Computed values

According to PET-OMat-S (machine-learned potential), Co3Nb [I4/mmm, tetragonal] has a volume of the unit cell (8 atoms) of 98.53 Å³. According to PBE, O3PbZr [I4/mcm, tetragonal] has a conventional cell volume (Z = 4) of 288.8 Å³. According to PBEsol, Hg4PbS2Se3 [Imm2, orthorhombic] has a volume of the unit cell (Z = 2) of 585.2 Å³. At the r²SCAN level, C26Sc6Ti20W [Imm2, orthorhombic] shows a cell volume (106 atoms) of 1144 Å³. According to rVV10, GePbSe2Sn2Te2 [Pm, monoclinic] has a conventional cell volume (Z = 1) of 248.2 Å³. According to HSE06, CdO3Zn2 [Cmc21, orthorhombic] has a unit cell volume (Z = 4) of 317.0 Å³. According to r²SCAN, Cs2RbAuF6 [Fm-3m] has a volume of the unit cell of 848.3 Å³ and a number of formula units Z of 4. According to SevenNet-l3i5 (machine-learned potential), AlO4ScZn [Cm, monoclinic] has a cell volume V of 163.4 Å³ and a number of formula units Z of 2.